Q: What does r2SCAN+rVV10 give for amorphous Si72N28 at 2.377 g/cm³ (remark: a learned potential made the glass)?
A: The isochoric specific heat capacity from harmonic phonons at 500 K is 0.888 J/g·K and the isochoric specific heat capacity from harmonic phonons at 600 K is 0.927 J/g·K.

Q: What does r2SCAN+rVV10 give for amorphous Zn<sub>0.65</sub>Mg<sub>0.21</sub>Ga<sub>0.07</sub>W<sub>0.07</sub>O<sub>1.175</sub> (remark: a learned potential made the glass)?
A: The isochoric specific heat capacity from harmonic phonons at 100 K is 0.225 J/g·K, the isochoric specific heat capacity from harmonic phonons at 150 K is 0.327 J/g·K, the isochoric specific heat capacity from harmonic phonons at 200 K is 0.405 J/g·K, the isochoric specific heat capacity from harmonic phonons at 250 K is 0.462 J/g·K, the isochoric specific heat capacity from harmonic phonons at 300 K is 0.503 J/g·K and the isochoric specific heat capacity from harmonic phonons at 400 K is 0.554 J/g·K.

Q: What does r2SCAN+rVV10 give for amorphous Ag<sub>13</sub>P<sub>9</sub>Se<sub>5</sub>Te<sub>73</sub> (remark: a learned potential made the glass)?
A: The isochoric specific heat capacity from harmonic phonons at 100 K is 0.179 J/g·K, the isochoric specific heat capacity from harmonic phonons at 150 K is 0.197 J/g·K, the isochoric specific heat capacity from harmonic phonons at 200 K is 0.206 J/g·K, the isochoric specific heat capacity from harmonic phonons at 250 K is 0.210 J/g·K, the isochoric specific heat capacity from harmonic phonons at 300 K is 0.213 J/g·K and the isochoric specific heat capacity from harmonic phonons at 400 K is 0.215 J/g·K.

Q: What does r2SCAN give for amorphous Mn35Co31B20P14 (remark: a learned potential made the glass)?
A: The isochoric specific heat capacity from harmonic phonons at 100 K is 0.237 J/g·K, the isochoric specific heat capacity from harmonic phonons at 150 K is 0.343 J/g·K, the isochoric specific heat capacity from harmonic phonons at 200 K is 0.410 J/g·K, the isochoric specific heat capacity from harmonic phonons at 250 K is 0.452 J/g·K, the isochoric specific heat capacity from harmonic phonons at 300 K is 0.480 J/g·K and the isochoric specific heat capacity from harmonic phonons at 400 K is 0.514 J/g·K.

Q: What does r2SCAN+rVV10 give for amorphous Al62Si38 oxynitride with 50% N (remark: a learned potential made the glass)?
A: The isochoric specific heat capacity from harmonic phonons at 500 K is 0.989 J/g·K and the isochoric specific heat capacity from harmonic phonons at 600 K is 1.05 J/g·K.

Task: estimate the r2SCAN+rVV10 result for amorphous Si<sub>0.9</sub>Al<sub>0.1</sub>O<sub>1.95</sub> (remark: a learned potential made the glass).
Answer: isochoric specific heat capacity from harmonic phonons at 100 K 0.258 J/g·K, isochoric specific heat capacity from harmonic phonons at 150 K 0.409 J/g·K, isochoric specific heat capacity from harmonic phonons at 200 K 0.537 J/g·K, isochoric specific heat capacity from harmonic phonons at 250 K 0.646 J/g·K, isochoric specific heat capacity from harmonic phonons at 300 K 0.737 J/g·K and isochoric specific heat capacity from harmonic phonons at 400 K 0.877 J/g·K

Q: What does r2SCAN+rVV10 give for amorphous Si<sub>0.71</sub>Mg<sub>0.29</sub>O<sub>1.71</sub> (remark: a learned potential made the glass)?
A: The isochoric specific heat capacity from harmonic phonons at 500 K is 0.999 J/g·K and the isochoric specific heat capacity from harmonic phonons at 600 K is 1.06 J/g·K.

Q: What does r2SCAN+rVV10 give for amorphous Ge<sub>45</sub>Se<sub>39</sub>Te<sub>16</sub> (remark: a learned potential made the glass)?
A: The isochoric specific heat capacity from harmonic phonons at 100 K is 0.214 J/g·K, the isochoric specific heat capacity from harmonic phonons at 150 K is 0.252 J/g·K, the isochoric specific heat capacity from harmonic phonons at 200 K is 0.270 J/g·K, the isochoric specific heat capacity from harmonic phonons at 250 K is 0.279 J/g·K, the isochoric specific heat capacity from harmonic phonons at 300 K is 0.284 J/g·K and the isochoric specific heat capacity from harmonic phonons at 400 K is 0.290 J/g·K.

Q: What does r2SCAN give for amorphous B<sub>26</sub>N<sub>6</sub>Nb<sub>6</sub>Ta<sub>62</sub> (remark: a learned potential made the glass)?
A: The isochoric specific heat capacity from harmonic phonons at 500 K is 0.192 J/g·K and the isochoric specific heat capacity from harmonic phonons at 600 K is 0.196 J/g·K.

Q: What does r2SCAN+rVV10 give for amorphous Al92Zr8 oxide (remark: a learned potential made the glass)?
A: The isochoric specific heat capacity from harmonic phonons at 500 K is 0.933 J/g·K and the isochoric specific heat capacity from harmonic phonons at 600 K is 0.982 J/g·K.

Q: What does r2SCAN+rVV10 give for amorphous Sn11Te89 (remark: a learned potential made the glass)?
A: The isochoric specific heat capacity from harmonic phonons at 100 K is 0.171 J/g·K, the isochoric specific heat capacity from harmonic phonons at 150 K is 0.184 J/g·K, the isochoric specific heat capacity from harmonic phonons at 200 K is 0.190 J/g·K, the isochoric specific heat capacity from harmonic phonons at 250 K is 0.192 J/g·K, the isochoric specific heat capacity from harmonic phonons at 300 K is 0.194 J/g·K and the isochoric specific heat capacity from harmonic phonons at 400 K is 0.195 J/g·K.

Q: What does r2SCAN+rVV10 give for amorphous Ge23Sb23Ga13Se41 (remark: a learned potential made the glass)?
A: The isochoric specific heat capacity from harmonic phonons at 500 K is 0.285 J/g·K and the isochoric specific heat capacity from harmonic phonons at 600 K is 0.286 J/g·K.

Task: estimate the r2SCAN+rVV10 result for amorphous In<sub>0.52</sub>Zn<sub>0.48</sub>O<sub>1.26</sub> (remark: a learned potential made the glass).
Answer: isochoric specific heat capacity from harmonic phonons at 500 K 0.465 J/g·K and isochoric specific heat capacity from harmonic phonons at 600 K 0.477 J/g·K

Q: What does r2SCAN+rVV10 give for amorphous Ge46Si15Se34Te5 (remark: a learned potential made the glass)?
A: The isochoric specific heat capacity from harmonic phonons at 500 K is 0.342 J/g·K and the isochoric specific heat capacity from harmonic phonons at 600 K is 0.345 J/g·K.

Task: estimate the r2SCAN+rVV10 result for amorphous Al<sub>0.8</sub>La<sub>0.2</sub>O<sub>1.5</sub> (remark: a learned potential made the glass).
Answer: isochoric specific heat capacity from harmonic phonons at 100 K 0.201 J/g·K, isochoric specific heat capacity from harmonic phonons at 150 K 0.324 J/g·K, isochoric specific heat capacity from harmonic phonons at 200 K 0.428 J/g·K, isochoric specific heat capacity from harmonic phonons at 250 K 0.512 J/g·K, isochoric specific heat capacity from harmonic phonons at 300 K 0.578 J/g·K and isochoric specific heat capacity from harmonic phonons at 400 K 0.668 J/g·K

Q: What does r2SCAN+rVV10 give for amorphous Zn67W20Ge13 oxide (remark: a learned potential made the glass)?
A: The isochoric specific heat capacity from harmonic phonons at 100 K is 0.203 J/g·K, the isochoric specific heat capacity from harmonic phonons at 150 K is 0.283 J/g·K, the isochoric specific heat capacity from harmonic phonons at 200 K is 0.343 J/g·K, the isochoric specific heat capacity from harmonic phonons at 250 K is 0.387 J/g·K, the isochoric specific heat capacity from harmonic phonons at 300 K is 0.421 J/g·K and the isochoric specific heat capacity from harmonic phonons at 400 K is 0.465 J/g·K.

Q: What does r2SCAN give for amorphous Cu<sub>38</sub>Ta<sub>62</sub> (remark: a learned potential made the glass; some cells are partly ordered)?
A: The isochoric specific heat capacity from harmonic phonons at 100 K is 0.130 J/g·K, the isochoric specific heat capacity from harmonic phonons at 150 K is 0.155 J/g·K, the isochoric specific heat capacity from harmonic phonons at 200 K is 0.166 J/g·K, the isochoric specific heat capacity from harmonic phonons at 250 K is 0.172 J/g·K, the isochoric specific heat capacity from harmonic phonons at 300 K is 0.175 J/g·K and the isochoric specific heat capacity from harmonic phonons at 400 K is 0.178 J/g·K.

Task: estimate the r2SCAN+rVV10 result for amorphous Si<sub>0.56</sub>C<sub>0.44</sub> (ρ = 2.342 g/cm³) (remark: a learned potential made the glass).
Answer: isochoric specific heat capacity from harmonic phonons at 500 K 0.990 J/g·K and isochoric specific heat capacity from harmonic phonons at 600 K 1.04 J/g·K

Q: What does r2SCAN+rVV10 give for amorphous In<sub>0.69</sub>Ga<sub>0.21</sub>Al<sub>0.1</sub>O<sub>1.5</sub> (remark: a learned potential made the glass)?
A: The isochoric specific heat capacity from harmonic phonons at 100 K is 0.177 J/g·K, the isochoric specific heat capacity from harmonic phonons at 150 K is 0.256 J/g·K, the isochoric specific heat capacity from harmonic phonons at 200 K is 0.318 J/g·K, the isochoric specific heat capacity from harmonic phonons at 250 K is 0.364 J/g·K, the isochoric specific heat capacity from harmonic phonons at 300 K is 0.398 J/g·K and the isochoric specific heat capacity from harmonic phonons at 400 K is 0.440 J/g·K.

Q: What does r2SCAN give for amorphous Ni<sub>0.6</sub>Nb<sub>0.4</sub> (remark: a learned potential made the glass)?
A: The isochoric specific heat capacity from harmonic phonons at 100 K is 0.207 J/g·K, the isochoric specific heat capacity from harmonic phonons at 150 K is 0.268 J/g·K, the isochoric specific heat capacity from harmonic phonons at 200 K is 0.297 J/g·K, the isochoric specific heat capacity from harmonic phonons at 250 K is 0.313 J/g·K, the isochoric specific heat capacity from harmonic phonons at 300 K is 0.322 J/g·K and the isochoric specific heat capacity from harmonic phonons at 400 K is 0.332 J/g·K.

Q: What does r2SCAN give for amorphous B<sub>9</sub>Cu<sub>1</sub>Fe<sub>74</sub>Si<sub>13</sub>Zr<sub>3</sub> (remark: a learned potential made the glass)?
A: The isochoric specific heat capacity from harmonic phonons at 500 K is 0.482 J/g·K and the isochoric specific heat capacity from harmonic phonons at 600 K is 0.489 J/g·K.

Task: estimate the r2SCAN+rVV10 result for amorphous Ge<sub>10</sub>Sb<sub>23</sub>Se<sub>67</sub> (remark: a learned potential made the glass).
Answer: isochoric specific heat capacity from harmonic phonons at 100 K 0.207 J/g·K, isochoric specific heat capacity from harmonic phonons at 150 K 0.241 J/g·K, isochoric specific heat capacity from harmonic phonons at 200 K 0.257 J/g·K, isochoric specific heat capacity from harmonic phonons at 250 K 0.266 J/g·K, isochoric specific heat capacity from harmonic phonons at 300 K 0.271 J/g·K and isochoric specific heat capacity from harmonic phonons at 400 K 0.276 J/g·K

Q: What does r2SCAN+rVV10 give for amorphous Se<sub>52</sub>Si<sub>48</sub> (remark: a learned potential made the glass)?
A: The isochoric specific heat capacity from harmonic phonons at 100 K is 0.232 J/g·K, the isochoric specific heat capacity from harmonic phonons at 150 K is 0.300 J/g·K, the isochoric specific heat capacity from harmonic phonons at 200 K is 0.347 J/g·K, the isochoric specific heat capacity from harmonic phonons at 250 K is 0.378 J/g·K, the isochoric specific heat capacity from harmonic phonons at 300 K is 0.398 J/g·K and the isochoric specific heat capacity from harmonic phonons at 400 K is 0.421 J/g·K.

Q: What does r2SCAN give for amorphous B<sub>10</sub>Fe<sub>83</sub>Ni<sub>7</sub> (remark: a learned potential made the glass)?
A: The isochoric specific heat capacity from harmonic phonons at 500 K is 0.463 J/g·K and the isochoric specific heat capacity from harmonic phonons at 600 K is 0.469 J/g·K.

Q: What does r2SCAN+rVV10 give for amorphous Zr<sub>0.79</sub>Ba<sub>0.21</sub>O<sub>1.79</sub> (remark: a learned potential made the glass)?
A: The isochoric specific heat capacity from harmonic phonons at 100 K is 0.178 J/g·K, the isochoric specific heat capacity from harmonic phonons at 150 K is 0.268 J/g·K, the isochoric specific heat capacity from harmonic phonons at 200 K is 0.336 J/g·K, the isochoric specific heat capacity from harmonic phonons at 250 K is 0.385 J/g·K, the isochoric specific heat capacity from harmonic phonons at 300 K is 0.419 J/g·K and the isochoric specific heat capacity from harmonic phonons at 400 K is 0.462 J/g·K.

Task: estimate the r2SCAN+rVV10 result for amorphous Ge<sub>38</sub>Si<sub>27</sub>Te<sub>35</sub> (remark: a learned potential made the glass).
Answer: isochoric specific heat capacity from harmonic phonons at 500 K 0.303 J/g·K and isochoric specific heat capacity from harmonic phonons at 600 K 0.306 J/g·K

Task: estimate the r2SCAN+rVV10 result for amorphous Ba<sub>0.45</sub>Te<sub>0.55</sub>O<sub>1.55</sub> (remark: a learned potential made the glass).
Answer: isochoric specific heat capacity from harmonic phonons at 100 K 0.198 J/g·K, isochoric specific heat capacity from harmonic phonons at 150 K 0.250 J/g·K, isochoric specific heat capacity from harmonic phonons at 200 K 0.286 J/g·K, isochoric specific heat capacity from harmonic phonons at 250 K 0.313 J/g·K, isochoric specific heat capacity from harmonic phonons at 300 K 0.332 J/g·K and isochoric specific heat capacity from harmonic phonons at 400 K 0.358 J/g·K

Task: estimate the r2SCAN result for amorphous N28Ti28Mg23Cu21 (remark: a learned potential made the glass; the alloy has partly unmixed; some cells are partly ordered).
Answer: isochoric specific heat capacity from harmonic phonons at 100 K 0.276 J/g·K, isochoric specific heat capacity from harmonic phonons at 150 K 0.398 J/g·K, isochoric specific heat capacity from harmonic phonons at 200 K 0.479 J/g·K, isochoric specific heat capacity from harmonic phonons at 250 K 0.533 J/g·K, isochoric specific heat capacity from harmonic phonons at 300 K 0.571 J/g·K and isochoric specific heat capacity from harmonic phonons at 400 K 0.615 J/g·K

Q: What does r2SCAN+rVV10 give for amorphous As<sub>44</sub>In<sub>18</sub>S<sub>38</sub> (remark: a learned potential made the glass)?
A: The isochoric specific heat capacity from harmonic phonons at 100 K is 0.231 J/g·K, the isochoric specific heat capacity from harmonic phonons at 150 K is 0.291 J/g·K, the isochoric specific heat capacity from harmonic phonons at 200 K is 0.323 J/g·K, the isochoric specific heat capacity from harmonic phonons at 250 K is 0.341 J/g·K, the isochoric specific heat capacity from harmonic phonons at 300 K is 0.352 J/g·K and the isochoric specific heat capacity from harmonic phonons at 400 K is 0.363 J/g·K.

Task: estimate the r2SCAN+rVV10 result for amorphous Al<sub>0.45</sub>Y<sub>0.3</sub>Si<sub>0.25</sub>O<sub>1.625</sub> (remark: a learned potential made the glass).
Answer: isochoric specific heat capacity from harmonic phonons at 500 K 0.765 J/g·K and isochoric specific heat capacity from harmonic phonons at 600 K 0.803 J/g·K

Q: What does r2SCAN+rVV10 give for amorphous C72H28 at 2.044 g/cm³ (remark: a learned potential made the glass)?
A: The isochoric specific heat capacity from harmonic phonons at 100 K is 0.177 J/g·K, the isochoric specific heat capacity from harmonic phonons at 150 K is 0.342 J/g·K, the isochoric specific heat capacity from harmonic phonons at 200 K is 0.521 J/g·K, the isochoric specific heat capacity from harmonic phonons at 250 K is 0.705 J/g·K, the isochoric specific heat capacity from harmonic phonons at 300 K is 0.888 J/g·K and the isochoric specific heat capacity from harmonic phonons at 400 K is 1.22 J/g·K.

Task: estimate the r2SCAN result for amorphous B<sub>28</sub>Fe<sub>72</sub> (remark: a learned potential made the glass).
Answer: isochoric specific heat capacity from harmonic phonons at 100 K 0.227 J/g·K, isochoric specific heat capacity from harmonic phonons at 150 K 0.335 J/g·K, isochoric specific heat capacity from harmonic phonons at 200 K 0.404 J/g·K, isochoric specific heat capacity from harmonic phonons at 250 K 0.450 J/g·K, isochoric specific heat capacity from harmonic phonons at 300 K 0.480 J/g·K and isochoric specific heat capacity from harmonic phonons at 400 K 0.517 J/g·K